With r²SCAN, we obtain for La$_{2}$Ni$_{2}$In (space group Cmmm) a formation enthalpy of -0.45 eV per atom.
Calculations on SrAl$_{2}$Te$_{4}$ (space group P4/nbm) with r²SCAN+rVV10 yield a formation enthalpy of -1.00 eV per atom.
Calculations on olivine-type Mg$_{2}$SiS$_{4}$ (space group Pnma) with r²SCAN yield a formation enthalpy of -1.33 eV per atom.
With r²SCAN, we obtain for Ti3Ru6AlSi2 (space group Fddd) a formation enthalpy of -0.93 eV per atom.
Calculations on Ta$_{5}$W (space group C2/m) with r²SCAN yield a formation enthalpy of -0.04 eV per atom.
Calculations on Rb$_{2}$MgHf$_{2}$Se$_{6}$ (space group C2/m) with r²SCAN+rVV10 yield a formation enthalpy of -1.57 eV per atom.
Calculations on HP2-SiS$_{2}$ (space group P2$_{1}$/c) with r²SCAN yield a formation enthalpy of -0.74 eV per atom. As measured, SiS2 (Ibam) has a formation enthalpy of -250.6 kJ/mol (298 K).
Calculations on Er$_{2}$ScNi$_{2}$ (space group R-3) with r²SCAN yield a formation enthalpy of -0.38 eV per atom.
With r²SCAN+rVV10, we obtain for Ba3PdSb2 (space group Pnma) a formation enthalpy of -1.17 eV per atom.
Calculations on Cs$_{10}$MnGa$_{9}$O$_{20}$(OH)$_{4}$ (space group P1) with r²SCAN+rVV10 yield a formation enthalpy of -1.87 eV per atom.
Calculations on BaMgSn (space group P4/nmm) with optB88-vdW (remark: doubtful: it includes the strain energy of another functional's geometry) yield a formation enthalpy of -0.65 eV per atom.
Calculations on Al$_{2}$GeTe (space group I-42d) with r²SCAN yield a formation enthalpy of -0.27 eV per atom.